Calculated properties

At the PET-OMat-S (machine-learned potential) level, ZnMoNbTi (space group P4mm) shows a frequency of the lowest Γ-point optical mode (negative values denote imaginary frequencies) of 130.7 cm-1. According to r2SCAN, Al5Ni2Ca (space group Immm) has an average volume of calcium atoms by Bader partitioning of 14.3 Å³, an average volume of nickel atoms by Bader partitioning of 30.4 Å³ and an average volume of aluminum atoms by Bader partitioning of 11.6 Å³. At the r2SCAN level, Re2Zr (space group P63/mmc) shows a ħω_ph at 50% of cumulative ρ(77 K) of 13 meV. At the r2SCAN+rVV10 level, Co2SbTe2 (space group P63/mmc) shows a λ at the reflectance dip of 540 nm and a reflectance at the dip of 44 %. At the PBEsol level, Cs2MgCdAs2 (space group P-4m2) shows a frequency of the lowest Γ-point optical mode (negative values denote imaginary frequencies) of 56.10 cm-1. At the HSE06 with spin–orbit coupling level, holes in Cu2CdSnTe3S (space group Cm) shows a max. power factor/τ (T = 300 K) of 6.0 ×10¹⁰ W/(m K² s), a max. power factor/τ (T = 600 K) of 23 ×10¹⁰ W/(m K² s) and a max. power factor/τ (T = 900 K) of 44 ×10¹⁰ W/(m K² s). At the r2SCAN level, Mg4Ag3Zn2 (space group C2/m) (remark: metallic, and in good metals electrons carry most of the heat) shows a B/G ratio of 2.63, a v_l of 4.17 km/s, a transverse elastic wave velocity v_t of 2.10 km/s, an average speed of sound of 2.35 km/s, a Debye temperature of 269 K and a minimum lattice thermal conductivity κ_min of 0.69 W/m·K. According to r2SCAN+rVV10, the (001) surface of Ba2OTe (space group P4/nmm) (ending in Ba over Te, from the bulk band edges) has a surface electron affinity of 2.06 eV. At the r2SCAN level, UEr2O6 (space group Immm) shows an a-axis electron effective mass of 1.2 m₀ and a m_e* along b of 22 m₀. At the r2SCAN level, CaSF (space group I4/mmm) shows an electron band mass of 1.30 m₀. At the r2SCAN level, AlY2Si2 (space group Immm) shows an average volume of yttrium atoms by Bader partitioning of 16.3 Å³, an average volume of aluminum atoms by Bader partitioning of 15.7 Å³ and an average volume of silicon atoms by Bader partitioning of 26.7 Å³. At the r2SCAN+DMFT at 600 K with a fixed double counting, paramagnetic level, Hf2Fe3Si (space group P63/mmc) shows a DMFT gap in the paramagnetic phase of 0.0 eV.